Simulation summary

Task: estimate the DFT (r2SCAN) result for WSe3 (tungsten triselenide) [P4/ncc, tetragonal].
Answer: unit-cell volume (16 atoms) 481.3 Å³

Q: What does DFT (r2SCAN) give for MgAl2O4 (magnesium aluminum oxide) [Pmma, orthorhombic]?
A: The unit-cell volume (14 atoms) is 133.0 Å³.

Task: estimate the DFT (r2SCAN) result for Ru3ZnGaAl [P4mm, tetragonal].
Answer: unit-cell volume 80.46 Å³ and number of atoms in the cell 6

Q: What does DFT (r2SCAN) give for NaSc6OsBr12 [R-3, rhombohedral]?
A: The unit-cell volume (hexagonal axes) is 1678 Å³, the number of atoms in the cell is 60 and the volume per atom is 27.97 Å³.

Task: estimate the DFT (r2SCAN) result for NaBa2TcH6 [Fm-3m].
Answer: unit-cell volume (40 atoms) 544.4 Å³

Q: What does PBE+D3(BJ) give for Bi3SbSTe5 [P1, triclinic] (remark: doubtful: it relaxed to a cell whose proportions differ from the given one's by over 8%)?
A: The unit-cell volume (10 atoms) is 318.5 Å³ and the volume per atom is 31.85 Å³.

Q: What does DFT (r2SCAN) give for Ni3PdPt12 [P4/mmm, tetragonal]?
A: The unit-cell volume (16 atoms) is 232.2 Å³.

Task: estimate the PET-MAD-S 1.6 (machine-learned potential) result for ScInAlN3 [P3m1, trigonal].
Answer: unit-cell volume (6 atoms) 64.15 Å³

Q: What does DFT (r2SCAN) give for Hf2Nb3N4 [P-3m1, trigonal]?
A: The unit-cell volume (9 atoms) is 109.2 Å³.

Task: estimate the hybrid DFT (HSE06) result for Mn3W3Si2 [R32, rhombohedral].
Answer: unit-cell volume (hexagonal axes) 304.8 Å³, number of atoms in the cell 24 and volume per atom 12.70 Å³

Task: estimate the r²SCAN+rVV10 result for LaI3 [P63/m].
Answer: unit-cell volume (8 atoms) 316.5 Å³

Task: estimate the MACE-MPA-0 (machine-learned potential) result for MgSeO4 (magnesium selenate) [I-4, tetragonal].
Answer: unit-cell volume 235.2 Å³ and number of atoms in the cell 12

Q: What does DFT (PBE) give for Zr6FeTe2 [P-62m, hexagonal]?
A: The unit-cell volume (Z = 1) is 191.3 Å³ and the volume per atom is 21.26 Å³.

Task: estimate the DFT (r2SCAN) result for GaB3As3Sb [P3m1, trigonal].
Answer: unit-cell volume 135.4 Å³ and number of atoms in the cell 8

Task: estimate the DFT (r2SCAN) result for Ni2RuIr2 [Immm].
Answer: unit-cell volume (Z = 2) 127.5 Å³ and volume per atom 12.75 Å³

Q: What does DFT (PBEsol) give for YAl2Si2 [P-3m1, trigonal]?
A: The unit-cell volume (5 atoms) is 98.14 Å³.